Simulation summary

crystal & space group & system & functional & average isomer shift relative to the SmPd₃ source [mm/s] \\
\hline
Cd₃Gd₂Ba₄S₁₀ & Cmc2₁, no. 36 & Mössbauer signal from 155Gd nuclei & r2SCAN+rVV10 & 0.50 \\